PBEsol gives CoNiB (space group #69) (remark: other calculations of this phase find no net moment) a magnetic moment of 0.56 μB per formula unit. PBE+U gives zinc-blende CoO a net magnetic moment of 0.00 μB per formula unit. r²SCAN+rVV10 predicts that cubic Laves phase NaPt2 has a magnetic moment of 0.00 μB per formula unit. r2SCAN predicts that Ru9Pd7As48 (space group #148) has a magnetic moment per formula unit of 0.00 μB. r²SCAN+rVV10 predicts that GaB2F7 (space group C2) has a total magnetic moment of 0.00 μB per formula unit. r²SCAN+U gives Sr3Ti2O7 (space group #25) a net moment per formula unit of 0.00 μB. r2SCAN gives Y6Al2N (space group #225) a total magnetic moment of 0.00 μB per formula unit. TM predicts that Cs2KVBr6 (space group #225) has a total magnetic moment of 2.0 μB per formula unit. PBEsol predicts that InScTi2Ag2 (space group I4mm) (remark: another spin order may be lower) has a net magnetic moment of 1.30 μB per formula unit. r2SCAN gives Cu5RuO4 (space group #2) a net magnetic moment of 0.01 μB/formula unit. r²SCAN+rVV10 gives In2SiTe5 (space group #14) a total magnetic moment of 0.00 μB/formula unit. r2SCAN gives Sr4Sn11MoO16 (space group #1) a total spin moment of 0.00 μB/formula unit. r2SCAN gives Ba2NbF8 (space group #8) a magnetic moment of 0.00 μB per formula unit. RPBE predicts that CoFe (space group #74) has a magnetic moment of 4.14 μB/formula unit. r²SCAN+U predicts that MnCrSnO6 (space group P42nm) has a net moment of 0.00 μB/formula unit. HSE06 gives Sc2ZrTiAg8 (space group I4/mmm) (remark: another spin order may be lower) a net moment per formula unit of 1.37 μB.